DFT results

Q: What does r²SCAN give for LiGe2VO6 [P21/c, No. 14]?
A: The Λ50 at 300 K (phonon BTE, r2SCAN) is 46.5 nm and the Γ_4ph/Γ_total of heat-carrying phonons at 300 K (r2SCAN, BTE) is 10.0 %.